Compound, Space group, Theory, Result
CuCrF6, R-3, r²SCAN+U, effective hole mass parallel to the ab plane 3.4 m₀; hole effective mass along c 2.6 m₀
Ca₅N₂S₂, "C2/m, No. 12", DFT (r2SCAN), mh* along b 1.5 m₀; hole mass along an axis tilted 27° from [101] 1.9 m₀; hole mass along an axis tilted 8° from [101̄] 4.7 m₀
RbLuMgSe₃, "Cmcm, No. 63", r²SCAN+rVV10, mh* (∥ a) 0.49 m₀; mh* along b 2.2 m₀; hole effective mass along c 2.6 m₀
CdTc₂O₈, "P3̄m1, No. 164", r²SCAN+rVV10, effective hole mass parallel to the ab plane 3.7 m₀; hole effective mass along c 5.2 m₀